Simulation summary

At the vdW-DF2 level, Ba4CdTe5 (space group I4/mmm, tetragonal) shows a hole mass (harmonic mean over directions) of 0.692 m_e.

According to r2SCAN+rVV10, NaBaTeF (space group P4/nmm, tetragonal) has a volume of 27.1 Å³/atom.

At the r2SCAN with HSE06 band edges level, N on O's site in LaNb7O12 (space group P21/c) (site 2c at 0 0 0.5, in the growth that favours it most) (remark: further charges may be stable) shows a formation energy with Fermi level in mid gap of 0.79 eV.

At the r2SCAN shifted to the HSE06 gap level, K3NpO2F5 (space group I41/a, tetragonal) shows an onset of direct absorption at 1 per μm of 5.89 eV, a calculated onset above band gap of 1.89 eV, an onset of direct absorption at 10 per μm of 5.93 eV, a direct absorption at 589 nm of 0.00 per μm and an efficiency of an ideal solar cell 0.5 μm thick by direct absorption of 0.0 %.

According to r2SCAN, Sc6SbO12 (space group R-3, rhombohedral) has an electrons per atom (filled shells, O 2p) of 5.0 and a band centre from the Fermi level (filled shells, O 2p) of -1.92 eV.

At the r2SCAN+U+rVV10 level, TlMnPuCl6 (space group P-31c, trigonal) shows a mean electron mass of 45.00 m_e.

At the r2SCAN+rVV10 level, C2H8N6O2 (space group Pna21) shows a mean electron mass of 2.70 m_e.

At the r2SCAN level, Al2O3 (aluminium oxide) (space group P-31c, trigonal) shows a bulk over shear modulus of 1.49, a longitudinal sound speed of 10.2 km/s, a transverse sound speed of 6.09 km/s, a mean sound speed of 6.74 km/s, a Debye temperature of 967 K and a minimum lattice thermal conductivity of 2.9 W/(m K). When Al2O3 (corundum, R-3c) is measured, the longitudinal speed of sound is 10.83 km/s (298 K, isotropic average from elastic moduli). When Al2O3 (phase not stated) is measured, the transverse speed of sound is 6.4 km/s and the Debye temperature is 923 K (approximate).

At the r2SCAN+U+rVV10 level, PbCrSn2Cl8 (space group P-1, triclinic) shows a net moment of 0.00 μB/atom.

According to r2SCAN, CaGa2P2 (space group P63/mmc, hexagonal) has a mean electron mass of 0.35 m_e.

At the r2SCAN level, Pd3Cu5 (space group Cmmm, orthorhombic) shows a unscreened plasma energy of free electrons of 6.39 eV, a least unscreened plasma energy over polarisations of 6.22 eV, a plasmonic quality −ε1/ε2 at 633 nm of 0.53, a sunlight absorbed by an opaque piece of 34 %, a daylight through a 10 nm film of 28 % and a width of hyperbolic range of 0.00 eV.

According to r2SCAN, Rh2FeSi (space group I4/mmm, tetragonal) has an elastic constant (C11) of 292 GPa, an elastic constant (C12) of 239 GPa, an elastic constant (C13) of 188 GPa, an elastic constant (C33) of 337 GPa, an elastic constant (C44) of 97.5 GPa and an elastic constant (C66) of 156 GPa.